Compound; Symmetry; Case; Theory; Remark; Result
Cs4BiSb3; #4; temperature: 300; Boltzmann equation in PET-MAD, on a structure that the potential relaxed and DFT didn't; -; "mean lattice thermal conductivity at 300 K by the Boltzmann equation in a learned potential 0.21 W/(m K); lattice thermal conductivity in its best direction at 300 K by the Boltzmann equation in a learned potential 0.29 W/(m K); lattice thermal conductivity in its worst direction at 300 K by the Boltzmann equation in a learned potential 0.14 W/(m K); ratio of the best direction's lattice thermal conductivity to the worst's at 300 K by the Boltzmann equation in a learned potential 2.02; mean lattice thermal conductivity with one isotope of each element at 300 K by the Boltzmann equation in a learned potential 0.21 W/(m K); mean width of the phonons, as a share of their frequency, at 300 K by the Boltzmann equation in a learned potential 5.14 %"
CdGe14Se2; P-3m1; temperature: 300; Boltzmann equation in PET-MAD, on a structure that the potential relaxed and DFT didn't; -; "mean lattice thermal conductivity at 300 K by the Boltzmann equation in a learned potential 8.91 W/(m K); lattice thermal conductivity in its best direction at 300 K by the Boltzmann equation in a learned potential 10.76 W/(m K); lattice thermal conductivity in its worst direction at 300 K by the Boltzmann equation in a learned potential 5.21 W/(m K); ratio of the best direction's lattice thermal conductivity to the worst's at 300 K by the Boltzmann equation in a learned potential 2.06; mean lattice thermal conductivity with one isotope of each element at 300 K by the Boltzmann equation in a learned potential 9.54 W/(m K); mean width of the phonons, as a share of their frequency, at 300 K by the Boltzmann equation in a learned potential 1.59 %"
Ba3Cu2Sn2Se8; #122; temperature: 300; Boltzmann equation in PET-MAD, on a structure that the potential relaxed and DFT didn't; -; "mean lattice thermal conductivity at 300 K by the Boltzmann equation in a learned potential 0.26 W/(m K); lattice thermal conductivity in its best direction at 300 K by the Boltzmann equation in a learned potential 0.26 W/(m K); lattice thermal conductivity in its worst direction at 300 K by the Boltzmann equation in a learned potential 0.25 W/(m K); ratio of the best direction's lattice thermal conductivity to the worst's at 300 K by the Boltzmann equation in a learned potential 1.05; mean lattice thermal conductivity with one isotope of each element at 300 K by the Boltzmann equation in a learned potential 0.26 W/(m K); mean width of the phonons, as a share of their frequency, at 300 K by the Boltzmann equation in a learned potential 7.29 %"
ordered Mg0.2Zn0.8S; #156; temperature: 300; Boltzmann equation in PET-MAD, on a structure that the potential relaxed and DFT didn't; -; "mean lattice thermal conductivity at 300 K by the Boltzmann equation in a learned potential 19.49 W/(m K); mean lattice thermal conductivity with one isotope of each element at 300 K by the Boltzmann equation in a learned potential 20.93 W/(m K); mean width of the phonons, as a share of their frequency, at 300 K by the Boltzmann equation in a learned potential 1.64 %; share of the heat-carrying phonons' scattering that is by four-phonon collisions at 300 K by the Boltzmann equation in a learned potential 12.8 %; free path beyond which half of the heat is carried at 300 K by the Boltzmann equation in a learned potential 156.0 nm"
Cs7TlBaPb7O12; #146; temperature: 300; Boltzmann equation in PET-MAD, on a structure that the potential relaxed and DFT didn't; -; "mean lattice thermal conductivity at 300 K by the Boltzmann equation in a learned potential 0.80 W/(m K); lattice thermal conductivity in its best direction at 300 K by the Boltzmann equation in a learned potential 0.81 W/(m K); lattice thermal conductivity in its worst direction at 300 K by the Boltzmann equation in a learned potential 0.79 W/(m K); ratio of the best direction's lattice thermal conductivity to the worst's at 300 K by the Boltzmann equation in a learned potential 1.02; mean lattice thermal conductivity with one isotope of each element at 300 K by the Boltzmann equation in a learned potential 0.80 W/(m K); mean width of the phonons, as a share of their frequency, at 300 K by the Boltzmann equation in a learned potential 5.77 %"
CdIn4Sb4S; R3m; temperature: 300; Boltzmann equation in PET-MAD, on a structure that the potential relaxed and DFT didn't; without scattering by electrons; "mean lattice thermal conductivity at 300 K by the Boltzmann equation in a learned potential 4.08 W/(m K); lattice thermal conductivity in its best direction at 300 K by the Boltzmann equation in a learned potential 4.11 W/(m K); lattice thermal conductivity in its worst direction at 300 K by the Boltzmann equation in a learned potential 4.06 W/(m K); ratio of the best direction's lattice thermal conductivity to the worst's at 300 K by the Boltzmann equation in a learned potential 1.01; mean lattice thermal conductivity with one isotope of each element at 300 K by the Boltzmann equation in a learned potential 4.09 W/(m K); lattice thermal conductivity along a at 300 K by the Boltzmann equation in a learned potential 4.06 W/(m K)"
Mg2NiO3; #164; temperature: 300; Boltzmann equation in PET-OMat, on a structure that the potential relaxed and DFT didn't; without scattering by spins; "mean lattice thermal conductivity at 300 K by the Boltzmann equation in a learned potential 19.39 W/(m K); lattice thermal conductivity in its best direction at 300 K by the Boltzmann equation in a learned potential 21.76 W/(m K); lattice thermal conductivity in its worst direction at 300 K by the Boltzmann equation in a learned potential 14.64 W/(m K); ratio of the best direction's lattice thermal conductivity to the worst's at 300 K by the Boltzmann equation in a learned potential 1.49; mean lattice thermal conductivity with one isotope of each element at 300 K by the Boltzmann equation in a learned potential 20.50 W/(m K); lattice thermal conductivity along a at 300 K by the Boltzmann equation in a learned potential 21.76 W/(m K)"